orthorhombic BeSiN2 [Pna21]
functional: r2SCAN meta-GGA
percent change in lattice parameter a per 1% change in volume: 0.31
axial strain ε_b (%) at a volume strain of 1%: 0.35
percentage change in lattice constant c for a volume change of 1%: 0.33

CuInSiS4 [I-4, tetragonal], Mg at the In position, at the chemical potential limit most favorable to the defect
functional: r²SCAN with HSE06 band edges
remark: further charges may be stable
formation energy with the Fermi level at midgap: 0.25 eV

a-Ge40Se38Te22
functional: r²SCAN+rVV10
remark: a learned potential made the glass
ion-clamped dielectric constant: 11.9
static dielectric constant (electronic + ionic): 22.5

LaCuW2O8 [P-1], electrons
functional: HSE06 + spin-orbit coupling
thermoelectric power (TEP) at 600 K with doping of 1e+18 per cubic centimetre: -738 uV/K
thermoelectric power (TEP) at 600 K with doping of 1e+19 per cubic centimetre: -540 uV/K
thermoelectric power (TEP) at 600 K with doping of 1e+20 per cubic centimetre: -341 uV/K
thermoelectric power (TEP) at 600 K with doping of 1e+21 per cubic centimetre: -135 uV/K